Computed values

When NbCoSn (F-43m) is calculated with r2SCAN, the upper limit of the phonon spectrum is 315 cm⁻¹, the maximum longitudinal phonon frequency at the Gamma point is 315 cm⁻¹, the phonon band center is 195 cm⁻¹, the ΘD from the first moment of the phonon DOS is 374 K, the width of the largest phonon bandgap is 10 cm⁻¹ and the ZPE is 36.3 meV/atom.
We ran r2SCAN on Ba₂Cu₂GaF₁₂ (P1̄, no. 2) (remark: may be too low, without LO-TO splitting) and found that its upper limit of the phonon spectrum is 585 cm⁻¹.
We ran r2SCAN+rVV10 on BaLaAuSe₂S (Cmcm, no. 63) and found that its upper limit of the phonon spectrum is 263 cm⁻¹, its phonon band center is 119 cm⁻¹, its ΘD from the first moment of the phonon DOS is 229 K, its width of the largest phonon bandgap is 8 cm⁻¹, its ZPE is 22.2 meV/atom and its gravimetric heat capacity at constant volume (298 K) is 0.218 J/g·K.
We ran r2SCAN+rVV10 on Hf₃Te₂ (I4/mmm, no. 139) and found that its upper limit of the phonon spectrum is 184 cm⁻¹, its phonon band center is 119 cm⁻¹, its ΘD from the first moment of the phonon DOS is 229 K, its width of the largest phonon bandgap is 0 cm⁻¹, its ZPE is 22.2 meV/atom and its gravimetric heat capacity at constant volume (298 K) is 0.153 J/g·K.
We ran r2SCAN on LiScS₂ (R3̄m, no. 166) and found that its upper limit of the phonon spectrum is 404 cm⁻¹, its maximum longitudinal phonon frequency at the Gamma point is 404 cm⁻¹, its phonon band center is 226 cm⁻¹, its ΘD from the first moment of the phonon DOS is 433 K, its width of the largest phonon bandgap is 0 cm⁻¹ and its ZPE is 42.0 meV/atom.
We ran r2SCAN on SrY₂S₄ (Pnma, no. 62) and found that its upper limit of the phonon spectrum is 364 cm⁻¹, its maximum longitudinal phonon frequency at the Gamma point is 364 cm⁻¹, its phonon band center is 184 cm⁻¹, its ΘD from the first moment of the phonon DOS is 354 K, its width of the largest phonon bandgap is 0 cm⁻¹ and its ZPE is 34.3 meV/atom.
When ZnSiP (Cm, no. 8) is calculated with r2SCAN+rVV10 (remark: may be too low, without LO-TO splitting), the upper limit of the phonon spectrum is 491 cm⁻¹.
We ran r2SCAN+U on Bi₂ZnMnO₆ (R3, no. 146) and found that its upper limit of the phonon spectrum is 662 cm⁻¹, its maximum longitudinal phonon frequency at the Gamma point is 660 cm⁻¹, its phonon band center is 305 cm⁻¹, its ΘD from the first moment of the phonon DOS is 585 K, its width of the largest phonon bandgap is 29 cm⁻¹ and its ZPE is 56.7 meV/atom.
We ran r2SCAN on BaPt(AsO₄)₂ (C2/m, no. 12) and found that its upper limit of the phonon spectrum is 919 cm⁻¹, its phonon band center is 393 cm⁻¹, its ΘD from the first moment of the phonon DOS is 753 K, its width of the largest phonon bandgap is 113 cm⁻¹, its ZPE is 73.0 meV/atom and its gravimetric heat capacity at constant volume (298 K) is 0.356 J/g·K.
When Cs₄Bi₂CdCl₁₂ (R3̄m, no. 166) is calculated with r2SCAN+rVV10, the upper limit of the phonon spectrum is 297 cm⁻¹, the phonon band center is 108 cm⁻¹, the ΘD from the first moment of the phonon DOS is 207 K, the width of the largest phonon bandgap is 42 cm⁻¹, the ZPE is 20.1 meV/atom and the gravimetric heat capacity at constant volume (298 K) is 0.308 J/g·K.
We ran r2SCAN on Ba₂BiF₈ (Imm2, no. 44) (remark: may be too low, without LO-TO splitting) and found that its upper limit of the phonon spectrum is 444 cm⁻¹.
When Lu3ScO6 (R-3) is calculated with r2SCAN, the upper limit of the phonon spectrum is 671 cm⁻¹, the phonon band center is 329 cm⁻¹, the ΘD from the first moment of the phonon DOS is 632 K, the width of the largest phonon bandgap is 40 cm⁻¹, the ZPE is 61.3 meV/atom and the gravimetric heat capacity at constant volume (298 K) is 0.297 J/g·K.
When BaBPO₅ (P3₂21, no. 154) is calculated with r2SCAN, the upper limit of the phonon spectrum is 1249 cm⁻¹, the maximum longitudinal phonon frequency at the Gamma point is 1249 cm⁻¹, the phonon band center is 528 cm⁻¹, the ΘD from the first moment of the phonon DOS is 1014 K, the width of the largest phonon bandgap is 44 cm⁻¹ and the ZPE is 98.3 meV/atom.
We ran r2SCAN on SrGa₂As₂O₇ (R32, no. 155) and found that its upper limit of the phonon spectrum is 985 cm⁻¹, its maximum longitudinal phonon frequency at the Gamma point is 985 cm⁻¹, its phonon band center is 348 cm⁻¹, its ΘD from the first moment of the phonon DOS is 667 K, its width of the largest phonon bandgap is 202 cm⁻¹ and its ZPE is 64.7 meV/atom.
We ran r2SCAN on Sr₇Y₆SF₃₀ (R3̄, no. 148) and found that its upper limit of the phonon spectrum is 475 cm⁻¹, its maximum longitudinal phonon frequency at the Gamma point is 475 cm⁻¹, its phonon band center is 242 cm⁻¹, its ΘD from the first moment of the phonon DOS is 465 K, its width of the largest phonon bandgap is 29 cm⁻¹ and its ZPE is 45.1 meV/atom.
We ran r2SCAN on Co₂₁Ge₂B₆ (Fm3̄m, no. 225) and found that its upper limit of the phonon spectrum is 581 cm⁻¹, its phonon band center is 277 cm⁻¹, its ΘD from the first moment of the phonon DOS is 532 K, its width of the largest phonon bandgap is 153 cm⁻¹, its ZPE is 51.5 meV/atom and its gravimetric heat capacity at constant volume (298 K) is 0.423 J/g·K.